DFT results

1. WCa2O5 (space group Pnma): DFT (r2SCAN) distance to the convex hull 68 meV/atom, E_coh 6.22 eV per atom, crystal density 5.64 g cm⁻³, SOC-corrected formation energy -2.921 eV per atom
2. CmOAt (space group P4/nmm): r2SCAN+rVV10 distance to the convex hull 0.0 meV/atom, crystal density 10.11 g cm⁻³, net magnetic moment 0.00 μB per formula unit, SOC-corrected formation energy -2.648 eV per atom
3. AuBiSe2 (space group R-3m): r2SCAN+rVV10 distance to the convex hull 152 meV/atom, E_coh 3.09 eV per atom, crystal density 7.40 g cm⁻³, SOC-corrected formation energy -0.060 eV per atom
4. Li6H4O (space group Cmcm): DFT (r2SCAN) distance to the convex hull 55 meV/atom, E_coh 2.79 eV per atom, crystal density 1.13 g cm⁻³
5. C32H20N4 (space group P-1): r2SCAN+rVV10 distance to the convex hull 234 meV/atom, E_coh 5.50 eV per atom, crystal density 1.39 g cm⁻³
6. K2LiSbI6 (space group R3): r2SCAN+rVV10 distance to the convex hull 41 meV/atom, E_coh 2.56 eV per atom, crystal density 4.06 g cm⁻³, SOC-corrected formation energy -1.051 eV per atom
7. Na4Y3ScS8 (space group R-3m): DFT (r2SCAN) distance to the convex hull 9 meV/atom, E_coh 4.88 eV per atom, crystal density 3.11 g cm⁻³
8. MgCu6OF11 (space group P1): r2SCAN+U distance to the convex hull 81 meV/atom, crystal density 4.79 g cm⁻³
9. Sc4FeBr5 (space group P42/nnm): r2SCAN+rVV10 distance to the convex hull 0.0 meV/atom, E_coh 4.33 eV per atom, crystal density 4.40 g cm⁻³
10. Pu3CaRb2O12 (space group C2): DFT (r2SCAN) distance to the convex hull 56 meV/atom, E_coh 5.18 eV per atom, crystal density 5.72 g cm⁻³, SOC-corrected formation energy -2.637 eV per atom
11. C9H18N4O5 (space group P21): r2SCAN+rVV10 distance to the convex hull 115 meV/atom, E_coh 4.48 eV per atom, crystal density 1.47 g cm⁻³
12. FrSO3F (space group P21/c): DFT (r2SCAN) distance to the convex hull 0.0 meV/atom, crystal density 4.50 g cm⁻³, SOC-corrected formation energy -1.963 eV per atom
13. RbC3O3 (space group C2/m): DFT (r2SCAN) distance to the convex hull 264 meV/atom, E_coh 5.60 eV per atom, crystal density 2.88 g cm⁻³
14. TiRb2F8 (space group C2/m): DFT (r2SCAN) distance to the convex hull 41 meV/atom, E_coh 4.06 eV per atom, crystal density 3.12 g cm⁻³
15. UMg2Tl2Se6 (space group C2/m): r2SCAN+rVV10 distance to the convex hull 60 meV/atom, E_coh 3.83 eV per atom, crystal density 6.37 g cm⁻³, SOC-corrected formation energy -1.042 eV per atom
16. RhCo3Ca6O12 (space group P-1): r2SCAN+U distance to the convex hull 27 meV/atom, crystal density 4.64 g cm⁻³
17. Pa3LiCs3Se8 (space group R-3m): r2SCAN+rVV10 distance to the convex hull 70 meV/atom, E_coh 4.67 eV per atom, crystal density 5.55 g cm⁻³, SOC-corrected formation energy -1.589 eV per atom
18. Sr4OCl6 (space group P63mc): r2SCAN+rVV10 distance to the convex hull 0.0 meV/atom, E_coh 4.68 eV per atom, crystal density 3.48 g cm⁻³ [measured: density = 3.44 g/cm³ (hexagonal, directly measured density)]
19. RhCuKF6 (space group Imma): r2SCAN+U distance to the convex hull 16 meV/atom, crystal density 3.88 g cm⁻³
20. CuBr2·4H2O (space group P21/c): r2SCAN+U+rVV10 distance to the convex hull 0.0 meV/atom, crystal density 2.95 g cm⁻³
21. Y2CaO2 (space group I4/mmm): r2SCAN+rVV10 distance to the convex hull 85 meV/atom, E_coh 5.85 eV per atom, crystal density 3.19 g cm⁻³
22. PuLaH2I4 (space group P-6m2): r2SCAN+rVV10 distance to the convex hull 5 meV/atom, E_coh 3.66 eV per atom, crystal density 6.43 g cm⁻³, SOC-corrected formation energy -1.342 eV per atom
23. Na2Mg2P3O9N (space group P213): DFT (r2SCAN) distance to the convex hull 0.0 meV/atom, E_coh 5.22 eV per atom, crystal density 2.91 g cm⁻³
24. CeAgO5As (space group C2/c): DFT (r2SCAN) distance to the convex hull 35 meV/atom, E_coh 4.98 eV per atom, crystal density 5.25 g cm⁻³
25. Tl2ZnBr4 (space group P21/m): r2SCAN+rVV10 distance to the convex hull 0.0 meV/atom, E_coh 2.76 eV per atom, crystal density 5.95 g cm⁻³, SOC-corrected formation energy -0.945 eV per atom
26. Ca2GeSe4 (space group Ama2): r2SCAN+rVV10 distance to the convex hull 36 meV/atom, E_coh 4.18 eV per atom, crystal density 4.27 g cm⁻³
27. Zn2Sr2O2TeSe (space group P3m1): DFT (r2SCAN) distance to the convex hull 13 meV/atom, E_coh 4.04 eV per atom, crystal density 5.13 g cm⁻³, SOC-corrected formation energy -1.906 eV per atom
28. ZrS2 (space group Fd-3m): DFT (r2SCAN) distance to the convex hull 8 meV/atom, E_coh 5.65 eV per atom, crystal density 3.60 g cm⁻³ [measured: ZrS2 (C6 (CdI2 type), P-3m1): density = 3.87 g/cm³ (298 K); ZrS2 (P-3m1): cohesive energy = 5.98 eV per atom (heats of formation)]
29. SrAs (space group P-62m): r2SCAN+rVV10 distance to the convex hull 0.0 meV/atom, E_coh 3.80 eV per atom, crystal density 4.42 g cm⁻³
30. CuTeBr (space group P21/c): r2SCAN+rVV10 distance to the convex hull 8 meV/atom, E_coh 2.98 eV per atom, crystal density 5.61 g cm⁻³, SOC-corrected formation energy -0.269 eV per atom
31. CaBa2P2 (space group P21/c): r2SCAN+rVV10 distance to the convex hull 0.0 meV/atom, E_coh 4.06 eV per atom, crystal density 3.78 g cm⁻³
32. GaN3H9F3 (space group P21/c): r2SCAN+rVV10 distance to the convex hull 0.0 meV/atom, E_coh 3.68 eV per atom, crystal density 2.41 g cm⁻³